{"formula": "CsLiMnTe2", "sg": "I-4m2", "xc": "HSEsol", "remark": "not the ground state", "total magnetic moment per formula unit [μB]": 5.0}
{"formula": "rocksaline MgWN2", "xc": "r2SCAN meta-GGA", "net moment [μB/formula unit]": 0.00}
{"formula": "Eu2MgZnAl6", "sg": "C222", "xc": "HSE06 hybrid DFT", "remark": "another spin order may be lower", "net moment [μB/formula unit]": 14.12}
{"formula": "LiInTe2", "sg": "I-42d", "xc": "HSE06+D3", "magnetic moment [μB per formula unit]": 0.00}
{"formula": "Sr2PtCo3", "sg": "R-3m", "xc": "BLYP", "remark": "another spin order may be lower", "total magnetization [μB per formula unit]": 3.86}
{"formula": "MgZnTeSe", "sg": "R3m", "xc": "r2SCAN+rVV10", "magnetic moment [μB/formula unit]": 0.00}
{"formula": "SrGe2", "sg": "P-3m1", "xc": "DFT (PBE)", "magnetic moment per formula unit [μB]": 0.00}
{"formula": "MgMnSe2", "sg": "P4/mmm", "xc": "MS-B86bl", "remark": "not the ground state", "net magnetisation per formula unit [μB]": 5.00}
{"formula": "ThOTe", "sg": "P4/nmm", "xc": "r2SCAN+rVV10", "total spin moment [μB per formula unit]": 0.00}
{"formula": "Y2MgBe2Si2O10", "sg": "P21", "xc": "r2SCAN meta-GGA", "net magnetic moment [μB/formula unit]": 0.00}
{"formula": "rock-salt NiO", "xc": "LDA (VWN)", "remark": "not the ground state", "magnetic moment [μB per formula unit]": 0.00}
{"formula": "SrLa2Ga6", "sg": "P6/mmm", "xc": "r2SCAN meta-GGA", "net magnetisation per formula unit [μB]": 0.00}